Calculated properties

crystal  symmetry  theory  result
K2NaPuF6  P21/c  r2SCAN+U  fluorine 2p occupation number per atom 5.6; centre of gravity of the occupied F 2p states with respect to the top of the valence band -5.06 eV
Br₄CsKMg  P2₁/m  r2SCAN+rVV10  conduction-band effective mass 0.37 m₀